WMo2Cr (space group No. 44) | GGA-PBEsol | unit cell volume: 115.5 Å³ | number of formula units Z: 2 | volume per atom: 14.43 Å³
yttrium phosphide (space group No. 225) | GGA-PBEsol | unit cell volume (Z = 4): 176.0 Å³